1. MgZr in P4/nmm: r²SCAN electric field gradient (EFG) Vzz at magnesium nuclei -0.95 ×10²¹ V/m², EFG asymmetry parameter η at the Mg site 0.00, Mg quadrupolar coupling constant CQ (absolute value) 4.59 MHz, highest pure quadrupole resonance frequency of magnesium 1.38 MHz, electric field gradient (EFG) Vzz at zirconium nuclei -1.48 ×10²¹ V/m², EFG asymmetry parameter η at the Zr site 0.00
2. FeDyB4 in Pbam, No. 55: r²SCAN (remark: metallic, and in good metals electrons carry most of the heat) K/G 1.04, compressional wave velocity 7.75 km s⁻¹, transverse wave speed cT 5.03 km s⁻¹, mean sound velocity vm 5.52 km s⁻¹, Debye temperature 775 K, minimal lattice thermal conductivity (k_min) 2.2 W m⁻¹ K⁻¹
3. BaZnCO3F2 in P63/m, No. 176, fluorine monovacancy, in the growth that favours it most: r2SCAN with HSE06 band edges (remark: further charges may be stable) ΔHf (EF = E_VBM + Eg/2) 0.73 eV
4. PtRb3H5 in P4/mbm, No. 127: r²SCAN K/G 2.00, compressional wave velocity 2.57 km s⁻¹, transverse wave speed cT 1.41 km s⁻¹, mean sound velocity vm 1.57 km s⁻¹, Debye temperature 173 K, minimal lattice thermal conductivity (k_min) 0.41 W m⁻¹ K⁻¹